trigonal MgCoF₆ (P-31c) was studied in r2SCAN+U, where its unit cell volume equals 172.6 Å³ and its number of formula units Z equals 2. Within r2SCAN+U+rVV10, rhombohedral MnNbI₆ (R3) is found to have a unit cell volume (hexagonal axes, Z = 3) of 882.0 Å³. tetragonal HfVNi₂Cu₂Al₂ (P-4m2) was studied in r2SCAN, where its unit cell volume (8 atoms) equals 105.8 Å³. orthorhombic InAlN₂ (Pmn2₁) was studied in PBEsol, where its unit cell volume equals 101.9 Å³ and its number of formula units Z equals 2. Within r2SCAN, rhombohedral Th₃AsN₃ (R-3) is found to have a unit cell volume (hexagonal axes) of 915.2 Å³, a number of atoms in the cell of 42 and a volume per atom of 21.79 Å³. Within r2SCAN, Mg2PdAg (Fm-3m) is found to have a unit cell volume (Z = 4) of 268.8 Å³. Within TM, monoclinic Au₂HgSiS₃Se (Cm) is found to have a unit cell volume (16 atoms) of 360.3 Å³ and a volume per atom of 22.52 Å³. tetragonal AgSn₃Te₄ (I4/mmm) was studied in r2SCAN+rVV10, where its unit cell volume (Z = 2) equals 470.9 Å³. Within r2SCAN, tetragonal Pt₃In₅ (I4/mmm) is found to have a unit cell volume (Z = 4) of 666.9 Å³. Within HSE06, Sc2InN3 (I4/mmm) is found to have a unit cell volume (Z = 2) of 140.7 Å³ and a volume per atom of 11.73 Å³. Nb3VO8 (C2/m) was studied in SevenNet-l3i5 (machine-learned potential), where its unit cell volume equals 292.4 Å³ and its number of formula units Z equals 2. monoclinic Ag₂SbGaTe₄ (C2) was studied in PBEsol (remark: doubtful: it relaxed to a cell whose proportions differ from the given one's by over 8%), where its unit cell volume equals 525.8 Å³ and its number of atoms in the cell equals 16. Within PBE, monoclinic Ge₂Bi₂Te₅ (Cm) is found to have a unit cell volume of 607.8 Å³ and a number of formula units Z of 2. Within EAM (force field), WMo8 (I4/mmm) is found to have a unit cell volume (Z = 2) of 282.3 Å³. TeMoO6 (P4mm) was studied in PBE, where its unit cell volume equals 112.2 Å³, its number of formula units Z equals 1 and its volume per atom equals 14.03 Å³. Within MACE-MPA-0 (machine-learned potential), trigonal ordered Sn₁.₅Si₁.₅C (P3m1) is found to have a unit cell volume of 147.9 Å³, a number of atoms in the cell of 8 and a volume per atom of 18.49 Å³.